{"formula": "Zr3HfSTe7", "sg": "P3m1", "xc": "rev-vdW-DF2", "volume of the conventional unit cell [Å³]": 359.0, "number of formula units Z": 1}
{"formula": "Al7Ir", "sg": "Cmmm", "xc": "BEEF-vdW", "conventional cell volume [Å³]": 245.3, "number of formula units Z": 2}
{"formula": "TiTa", "sg": "Pmm2", "xc": "PET-MAD-S 1.6 (machine-learned potential)", "volume of the unit cell (6 atoms) [Å³]": 105.3, "volume per atom [Å³]": 17.54}
{"formula": "In4Se3", "sg": "R-3m", "xc": "r²SCAN", "unit-cell volume (hexagonal axes) [Å³]": 650.2, "number of atoms in the cell": 21}